DFT results

rhombohedral Bi (0001)/hexagonal WN (0001) interface; r²SCAN+rVV10; work per unit area to separate the interface into two free surfaces: 1.74 J m-2; minimum distance across the interface d<sub>min</sub>: 2.78 Å; work function difference (Bi minus WN): -1.44 eV
orthorhombic Li<sub>2</sub>PdO<sub>2</sub> (011)/4H SiC (10-10) interface; r²SCAN+rVV10; work per unit area to separate the interface into two free surfaces: 1.88 J m-2; minimum distance across the interface d<sub>min</sub>: 1.72 Å; potential step due to the interface dipole: -2.55 eV
bilayer of Pb<sub>3</sub>As<sub>2</sub>Te<sub>6</sub>; r²SCAN+rVV10 (remark: this method failed a lab check: work of separation); energy per unit area required to separate the layers: 0.375 J m-2
rhombohedral RbTmS<sub>2</sub> (0001)/chalcopyrite CaGeN<sub>2</sub> (110) interface; r²SCAN+rVV10; work per unit area to separate the interface into two free surfaces: 0.429 J m-2; minimum distance across the interface d<sub>min</sub>: 2.58 Å; potential step due to the interface dipole: -4.34 eV
Fm-3m NiSi2(110) on F-43m BN(100), fit 2; r²SCAN+rVV10 (remark: this method failed a lab check: work of separation); work per unit area to separate the interface into two free surfaces: 2.52 J m-2
Fm-3m SrS(100) on I-42d AgInS2(110); r²SCAN+rVV10; work per unit area to separate the interface into two free surfaces: 0.646 J m-2; minimum distance across the interface d<sub>min</sub>: 2.55 Å; potential step due to the interface dipole: -1.67 eV
cubic Li<sub>3</sub>Sb (111)/tetragonal TeO<sub>2</sub> (100) interface; r²SCAN+rVV10; work per unit area to separate the interface into two free surfaces: 1.67 J m-2; minimum distance across the interface d<sub>min</sub>: 1.84 Å; potential step due to the interface dipole: -0.21 eV
4H SiC(10-10) on Fmmm Cs2P3(001); r²SCAN+rVV10; work per unit area to separate the interface into two free surfaces: 0.49 J m-2; minimum distance across the interface d<sub>min</sub>: 3.16 Å; potential step due to the interface dipole: 3.11 eV
tetragonal Si<sub>3</sub>Ge (112) [diamond structure (110)]/cubic GaAs (110) interface; r²SCAN+rVV10; reversible work per unit area to separate the interface into two free surfaces: 2.35 J m-2; closest atomic contact across the interface: 2.39 Å; interface dipole barrier: 0.22 eV
P213 RuSi(110) on Pmc21 ScAlN2(010) [wurtzite (10-10)]; r²SCAN+rVV10; work per unit area to separate the interface into two free surfaces: 3.12 J m-2; minimum distance across the interface d<sub>min</sub>: 1.74 Å; potential step due to the interface dipole: 3.32 eV
Ag2BaS2(0001) on Rb2PtCl6(111); r²SCAN+rVV10; work per unit area to separate the interface into two free surfaces: 0.37 J m-2; minimum distance across the interface d<sub>min</sub>: 2.78 Å; potential step due to the interface dipole: 0.46 eV
hexagonal Ta<sub>4</sub>AlC<sub>3</sub> (0001)/rhombohedral GeSb<sub>2</sub>Te<sub>4</sub> (0001) interface; r²SCAN+rVV10 (remark: this method failed a lab check: work of separation); work per unit area to separate the interface into two free surfaces: 1.68 J m-2
fluorite CaF<sub>2</sub> (110)/tetragonal CuBSe<sub>2</sub> (101) interface; r²SCAN+rVV10; work per unit area to separate the interface into two free surfaces: 0.525 J m-2; minimum distance across the interface d<sub>min</sub>: 1.40 Å; potential step due to the interface dipole: -1.45 eV
orthorhombic Cr<sub>3</sub>C<sub>2</sub> (001)/orthorhombic Rb<sub>2</sub>Se<sub>3</sub> (010) interface; r²SCAN+rVV10 (remark: this method failed a lab check: work of separation); work per unit area to separate the interface into two free surfaces: 1.78 J m-2
cubic LuRh<sub>2</sub> (100)/orthorhombic ZnGeN<sub>2</sub> (010) interface; r²SCAN+rVV10 (remark: this method failed a lab check: work of separation); work per unit area to separate the interface into two free surfaces: 3.11 J m-2
cubic TiN (100)/cubic CdF<sub>2</sub> (110) interface, lattice match 2; r²SCAN+rVV10 (remark: this method failed a lab check: work of separation); work per unit area to separate the interface into two free surfaces: 1.58 J m-2
orthorhombic Ca<sub>2</sub>Sn (100)/hexagonal ZnO (10-10) interface; r²SCAN+rVV10; work per unit area to separate the interface into two free surfaces: 1.72 J m-2; minimum distance across the interface d<sub>min</sub>: 2.23 Å; potential step due to the interface dipole: -1.51 eV
fcc Pt (110)/tetragonal Ti<sub>5</sub>Si<sub>4</sub> (001) interface, lattice match 3; r²SCAN+rVV10; work per unit area to separate the interface into two free surfaces: 5.66 J m-2; minimum distance across the interface d<sub>min</sub>: 2.28 Å; work function difference (Pt minus Ti<sub>5</sub>Si<sub>4</sub>): 1.01 eV
orthorhombic Mo<sub>2</sub>C (101)/tetragonal Ti<sub>5</sub>Si<sub>4</sub> (100) interface; r²SCAN+rVV10; work per unit area to separate the interface into two free surfaces: 4.51 J m-2; minimum distance across the interface d<sub>min</sub>: 2.08 Å; work function difference (Mo<sub>2</sub>C minus Ti<sub>5</sub>Si<sub>4</sub>): -0.25 eV
rhombohedral BiAlO<sub>3</sub> (11-20)/tetragonal CdZnTe<sub>2</sub> (100) [zincblende (110)] interface, lattice match 2; r²SCAN+rVV10; work per unit area to separate the interface into two free surfaces: 0.573 J m-2; minimum distance across the interface d<sub>min</sub>: 1.92 Å
Fm-3m Au(111) on Pm-3m LaAlO3(110); r²SCAN+rVV10 (remark: this method failed a lab check: work of separation); work per unit area to separate the interface into two free surfaces: 0.837 J m-2
fcc Pt (110)/tetragonal YSi<sub>2</sub> (103) interface, lattice match 4; r²SCAN+rVV10; work per unit area to separate the interface into two free surfaces: 4.49 J m-2; minimum distance across the interface d<sub>min</sub>: 2.28 Å; work function difference (Pt minus YSi<sub>2</sub>): 1.16 eV
C-terminated W<sub>2</sub>C (110) covered by Cu<sub>3</sub>Au (111); r²SCAN+rVV10; reversible work per unit area to separate the interface into two free surfaces: 2.52 J m-2; interfacial work of adhesion (bounded above by 2γ of the metal): 2.52 J m-2; angle of contact: 57 deg; interfacial separation: 1.83 Å
cubic CdSe (110)/orthorhombic Gd<sub>3</sub>GaO<sub>6</sub> (110) interface; r²SCAN+rVV10; work per unit area to separate the interface into two free surfaces: 0.66 J m-2; minimum distance across the interface d<sub>min</sub>: 2.23 Å; potential step due to the interface dipole: 1.21 eV
hexagonal MoSe<sub>2</sub> (0001)/cubic CdS (110) interface; r²SCAN+rVV10; work per unit area to separate the interface into two free surfaces: 0.27 J m-2; minimum distance across the interface d<sub>min</sub>: 3.39 Å; potential step due to the interface dipole: -0.23 eV
rhombohedral La<sub>4</sub>Ti<sub>3</sub>O<sub>12</sub> (0001)/tetragonal MgF<sub>2</sub> (101) interface, lattice match 2; r²SCAN+rVV10; work per unit area to separate the interface into two free surfaces: 0.845 J m-2; minimum distance across the interface d<sub>min</sub>: 2.10 Å; potential step due to the interface dipole: -1.11 eV
cubic ZrC (100)/cubic HfW<sub>2</sub> (100) interface; r²SCAN+rVV10; work per unit area to separate the interface into two free surfaces: 3.82 J m-2; minimum distance across the interface d<sub>min</sub>: 2.01 Å; work function difference (ZrC minus HfW<sub>2</sub>): -0.0772 eV
Ta<sub>2</sub>Si (112) covered by AgMg (110); r²SCAN+rVV10; reversible work per unit area to separate the interface into two free surfaces: 2.38 J m-2; interfacial work of adhesion (bounded above by 2γ of the metal): 2.18 J m-2; angle of contact: 0 deg; interfacial separation: 2.12 Å
Pnma GeS(100) on Pnma BiF3(100); r²SCAN+rVV10; work per unit area to separate the interface into two free surfaces: 0.47 J m-2; minimum distance across the interface d<sub>min</sub>: 2.75 Å; potential step due to the interface dipole: -0.23 eV
F-43m BeTe(110) on I-42d AgGaTe2(101); r²SCAN+rVV10; work per unit area to separate the interface into two free surfaces: 0.23 J m-2; minimum distance across the interface d<sub>min</sub>: 2.49 Å; potential step due to the interface dipole: -0.09 eV
cubic FeS<sub>2</sub> (100)/cubic SrTiO<sub>3</sub> (100) interface; r²SCAN+rVV10; work per unit area to separate the interface into two free surfaces: 0.900 J m-2; minimum distance across the interface d<sub>min</sub>: 2.60 Å; potential step due to the interface dipole: -0.598 eV
cubic Cs<sub>2</sub>SnCl<sub>6</sub> (100)/orthorhombic BiVO<sub>4</sub> (010) interface; r²SCAN+rVV10; work per unit area to separate the interface into two free surfaces: 0.214 J m-2; minimum distance across the interface d<sub>min</sub>: 3.07 Å; potential step due to the interface dipole: -0.693 eV